Compound, Space group, System, Functional, Remark, Result
Ba2SrWO6, C2/m, "F on O's site, site 4i at 0.28 0 0.21, in the growth that favours it most", r2SCAN with HSE06 band edges, further charges may be stable, ΔH_f (E_F = E_VBM + E_g/2) -0.73 eV
ZnWO3F2, Cmcm, -, r²SCAN, -, nearest-neighbour bond length d(W–O) 1.75 Å; nearest-neighbour bond length d(Zn–O) 1.90 Å; nearest-neighbour bond length d(W–F) 2.11 Å
barium strontium magnesium antimonide (BaSrMgSb2), Cmc2_1, hole carriers, HSE06 + SOC, -, Seebeck coefficient at 600 K and a carrier concentration of 1e+18 cm⁻³ 497 uV/K; Seebeck coefficient at 600 K and a carrier concentration of 1e+19 cm⁻³ 305 uV/K; Seebeck coefficient at 600 K and a carrier concentration of 1e+20 cm⁻³ 150 uV/K; Seebeck coefficient at 600 K and a carrier concentration of 1e+21 cm⁻³ 46 uV/K
4H-ZnSe, P63mc, holes, r2SCAN + SOC, -, Seebeck coefficient at 900 K and a carrier concentration of 1e+18 cm⁻³ 651 uV/K; Seebeck coefficient at 900 K and a carrier concentration of 1e+19 cm⁻³ 453 uV/K; Seebeck coefficient at 900 K and a carrier concentration of 1e+20 cm⁻³ 260 uV/K; Seebeck coefficient at 900 K and a carrier concentration of 1e+21 cm⁻³ 108 uV/K
glassy Te62Ga17Sb15Se6, -, -, r2SCAN+rVV10, a learned potential made the glass; this method failed its lab check; its conductivities tend to be low, 600 K thermal conductivity by the Allen-Feldman (AF) method 0.144 W m⁻¹ K⁻¹
YNi2SbO6, R3, -, r2SCAN+U, -, principal component of the electric field gradient at the yttrium site 5.02 ×10²¹ V/m²; EFG asymmetry parameter η at the Y site 0.00; principal component of the electric field gradient at the antimony site 1.42 ×10²¹ V/m²; EFG asymmetry parameter η at the Sb site 0.00; magnitude of the Sb quadrupole coupling constant 18.6 MHz; frequency of the uppermost Sb NQR line 5.59 MHz
HgZn3Te4, Pmn21, interstitial Zn, r2SCAN+rVV10 with HSE06 band edges, further charges may be stable, ZPL position for electron capture by a center of charge +1 0.86 eV; reorganisation energy λ for electron capture by a centre of charge +1 0.14 eV; average phonon energy ⟨ħω⟩ for electron trapping at a defect of charge +1 15 meV; lower limit on the Huang–Rhys factor for electron capture by a center of charge +1 9.4; classical activation energy for non-radiative electron capture by a centre of charge +1 0.88 eV; emission maximum assuming radiative electron capture by a center of charge +1 0.71 eV
AlBr3·6H2O, R-3c, -, r2SCAN+rVV10, -, E_form -1.22 eV per atom
FeCoNiZn intermetallic, F-43m, -, r²SCAN, -, DOS at the Fermi level 0.19 per eV per atom
Co3CrSe4, P-43m, -, r²SCAN, -, CBM effective mass 4.30 m0
Na2Co(SO4)2·4H2O, P2_1/c, -, r2SCAN+U, -, modulus of rigidity (G) 21.7 GPa; E-modulus 54.8 GPa; lateral contraction ratio ν 0.26; ρ_calc 2.50 g/cm3; bulk modulus of elasticity 38.4 GPa; A_U 0.25
strontium lanthanum niobium oxide (Sr2LaNbO6), C2/m, -, r2SCAN + SOC, -, valence-band spin splitting 0.00 meV; valence-band linear Rashba/Dresselhaus spin-splitting coefficient 0.00 eV Å; CB spin splitting 0.00 meV; conduction-band spin-splitting coefficient α 0.00 eV Å
yttrium ruthenium rhodium carbide (YRu2RhC), P4/mmm, -, r²SCAN, -, unscreened free-carrier plasma energy ħω_p 4.48 eV; minimum Drude plasma frequency over polarization directions 3.97 eV; lowest plasmon excitation energy 8.01 eV; solar absorptance at zero transmittance 48 %; luminous transmittance T_lum for a 10 nm thin film 21 %; spectral width of the indefinite-permittivity range 0.00 eV
AlSiAsSe, P3m1, -, r2SCAN+rVV10, -, E_form -0.46 eV per atom
BaNiRh2 intermetallic, R-3m, -, r2SCAN + SOC, -, orbital moment of Ni for c-axis magnetisation 0.028 Bohr magnetons; m_L(Ni) with spins along the a direction 0.057 Bohr magnetons
niobium nickel silicide (Nb2NiSi2), C2/m, -, BEEF-vdW, -, density of electronic states g(E) within roughly 0.4 eV on either side of the Fermi level 0.364 states/eV per atom
Tl5SeBr2F, Cmc2_1, -, r2SCAN+rVV10, -, principal component of the electric field gradient at the selenium site -5.87 ×10²¹ V/m²; EFG asymmetry parameter η at the Se site 0.08; principal component of the electric field gradient at the fluorine site -2.30 ×10²¹ V/m²; EFG asymmetry parameter η at the F site 0.91
LiRuIn2 intermetallic, Fm-3m, -, r²SCAN, -, vibrational Helmholtz free energy at 50 K 32 meV per atom; vibrational Helmholtz free energy at 100 K 27 meV per atom; vibrational Helmholtz free energy at 200 K 7 meV per atom; vibrational Helmholtz free energy at 298 K -24 meV per atom; vibrational Helmholtz free energy at 600 K -161 meV per atom; vibrational Helmholtz free energy at 1000 K -402 meV per atom
titanium vanadium sulfide (Ti3VS6), R-3, -, r²SCAN, -, C11 155 GPa; C12 27.1 GPa; C13 35.5 GPa; C33 118 GPa; C44 55.3 GPa; C14 -2.3 GPa
LaAg2Al2 intermetallic, I4/mmm, under biaxial strain of +1.5% in the (110) plane, r²SCAN, without LO-TO splitting, highest optical phonon frequency at Γ 318 1/cm
C8H16Au2N8Zn, C2/m, hole carriers, HSE06 + SOC, -, Seebeck coefficient at 600 K and a carrier concentration of 1e+18 cm⁻³ 648 uV/K; Seebeck coefficient at 600 K and a carrier concentration of 1e+19 cm⁻³ 450 uV/K; Seebeck coefficient at 600 K and a carrier concentration of 1e+20 cm⁻³ 249 uV/K; Seebeck coefficient at 600 K and a carrier concentration of 1e+21 cm⁻³ 39 uV/K
glassy Se53Ge28As10S9, -, -, r2SCAN+rVV10, a learned potential made the glass, volumetric mass density 4.154 g/cm3; E-modulus 18.515 GPa; mean coordination number ⟨r⟩ 2.647; average nearest-neighbor bond length 2.376 Å; formation energy E_f -0.173 eV per atom
CsCr2ThO8, P-1, -, r2SCAN+U, -, number of electrons in occupied 5p states per Cs atom 6.0; occupied Cs 5p band centre relative to the VBM -7.84 eV; number of electrons in occupied 3d states per Cr atom 3.9; occupied Cr 3d band centre relative to the VBM -5.40 eV; number of electrons in occupied 6d states per Th atom 1.3; occupied Th 6d band centre relative to the VBM -4.76 eV
Rb2CuClF3, Aea2, -, r²SCAN, -, m_h* (∥ a) 3.8 m0; hole effective mass along the b axis 3.9 m0
calcium copper scandium telluride (CaCuScTe3), P2_1/m, -, r2SCAN+rVV10 shifted to the HSE06 gap, -, calculated energy difference ΔE (absorption onset minus band gap) 0.58 eV; direct-transition absorption onset at α = 10 × 10⁴ cm⁻¹ 2.21 eV; direct absorption coefficient at 589 nm 5.4 per μm; maximum theoretical PV efficiency for a 0.5-micrometer-thick absorber (direct absorption only) 17.9 %
enargite-type copper thiophosphate, -, hole carriers, r2SCAN + SOC, "The undoped crystal's own electrons and holes change the coefficient by 10 μV/K or more up to 10¹⁸ per cm³ at 900 K, and the second set's often at heavier doping and lower temperature too. Those values hang on the gap, and on giving electrons and holes the same relaxation time. r2SCAN usually makes a gap too narrow. HSE06 gives these bands a gap of 2.24 eV", Seebeck coefficient at room temperature and a carrier concentration of 1e+18 cm⁻³ 566 uV/K; Seebeck coefficient at room temperature and a carrier concentration of 1e+19 cm⁻³ 371 uV/K; Seebeck coefficient at room temperature and a carrier concentration of 1e+20 cm⁻³ 194 uV/K; Seebeck coefficient at room temperature and a carrier concentration of 1e+21 cm⁻³ 76 uV/K
ZrI2Br, Cmcm, -, r2SCAN+rVV10, -, Fermi-level density of states g(E_F) in the presence of SOC 0.14 per eV per atom
scheelite-type zirconium germanate, -, holmium on the zirconium site, r2SCAN with HSE06 band edges, further charges may be stable, ZPL position for electron capture by a center of charge 0 4.88 eV; average phonon energy ⟨ħω⟩ for electron trapping at a defect of charge 0 52 meV; lower limit on the Huang–Rhys factor for electron capture by a center of charge 0 21.9; classical activation energy for non-radiative electron capture by a centre of charge 0 3.04 eV; emission maximum assuming radiative electron capture by a center of charge 0 3.74 eV
AsP, C2/m, "carbon on the phosphorus site, at the chemical potential limit most favorable to the defect", r2SCAN+rVV10 with HSE06 band edges, further charges may be stable, "E_f(q = +1, E_F = E_VBM) 2.11 eV; E_f(q = -1, E_F = E_VBM) 2.52 eV"
Pd2PtAg intermetallic, P4/mmm, -, SevenNet-0 (machine-learned potential), -, min. optical phonon freq. at Γ (imag. as negative) 72.06 1/cm
calcium zirconium nitride (CaZr5N6), C2/m, -, r²SCAN, -, (ρλ)_max (worst transport axis) 15.7 ×10⁻¹⁶ Ω m²
indium zirconium iodide (InZrI6), C2, -, r2SCAN+rVV10, -, hole effective mass along the b axis 1.1 m0; m_h* (∥ a) 1.5 m0; hole effective mass m_h* normal to the (001) plane 26 m0